DFT results

CdZnS2 (space group R3m, no. 160)
functional: MACE-MPA-0 (machine-learned potential)
volume per atom: 23 Å³/atom